Computed values

Sr2FeAlO5 (Ima2, no. 46) by r2SCAN+U → unit cell volume 460.1 Å³, number of atoms in the cell 36, volume per atom 12.78 Å³
L12 VCo3 by DFT-r2SCAN → unit cell volume 43.32 Å³, number of atoms in the cell 4
IrCo2NiSi8 (R3m, no. 160) by GFN1-xTB (tight binding) → unit cell volume (hexagonal axes) 527.2 Å³, number of atoms in the cell 36
ThPtGe (P63mc) by DFT-r2SCAN → unit cell volume (Z = 2) 131.1 Å³
BaSiS3 (P6_3/mmc, no. 194) by DFT-r2SCAN → unit cell volume 224.3 Å³, number of atoms in the cell 10, volume per atom 22.43 Å³
NiTe (R3m, no. 160) by DFT-r2SCAN → unit cell volume (hexagonal axes) 344.4 Å³, number of formula units Z 9
In4Al2PSb5 (P3m1, no. 156) by PET-OMAD-S (machine-learned potential) → unit cell volume (12 atoms) 372.2 Å³
SrZnIn2Se4 (Cmc2_1, no. 36) by r2SCAN+rVV10 → unit cell volume (32 atoms) 866.6 Å³
InGaPb2 (P2/c) by DFT-r2SCAN → unit cell volume 435.0 Å³, number of atoms in the cell 16
Ta3Te2 (C2/m, no. 12) by r2SCAN+rVV10 → unit cell volume (20 atoms) 481.8 Å³
Mg2AsI (R3m) by r2SCAN+D3(BJ) → unit cell volume (hexagonal axes) 372.8 Å³, number of atoms in the cell 12
HfWC2 (P4/mmm, no. 123) by DFT-r2SCAN → unit cell volume (Z = 1) 44.85 Å³
HfTi3Se8 (I-42m, no. 121) by GFN1-xTB (tight binding) (remark: doubtful) → unit cell volume 487.4 Å³, number of formula units Z 2, volume per atom 20.31 Å³
Li4AuNI2 (Immm, no. 71) by MS0 → unit cell volume 334.3 Å³, number of formula units Z 2
InGaSSe (P3m1, no. 156) by PBE+D3(BJ) → unit cell volume 201.9 Å³, number of formula units Z 2
Ti5TaAl2C4 (P3m1, no. 156) by MS-B86bl → unit cell volume 154.1 Å³, number of atoms in the cell 12
Zn2OSe (P3, no. 143) by r2SCAN+rVV10 → unit cell volume 797.8 Å³, number of atoms in the cell 48
Mn2CoSn (Imm2, no. 44) by DFT-r2SCAN → unit cell volume (8 atoms) 120.6 Å³
hexagonal Na3Bi (P6_3/mmc, no. 194) by DFT-PBEsol → unit cell volume 245.7 Å³, number of atoms in the cell 8
ZrVN2 (Pmma, no. 51) by SevenNet-0 (machine-learned potential) → unit cell volume (Z = 2) 85.92 Å³, volume per atom 10.74 Å³
L12 AuNi3 by HISS → unit cell volume (Z = 1) 50.32 Å³
RuSeS (P2_13, no. 198) by DFT-r2SCAN → unit cell volume (Z = 4) 195.5 Å³
Fe3WB4 (Pc, no. 7) by MACE-MPA-0 (machine-learned potential) → unit cell volume 137.7 Å³, number of atoms in the cell 16
YPd3Ag2Hg (Cmmm, no. 65) by DFT-r2SCAN → unit cell volume (28 atoms) 496.2 Å³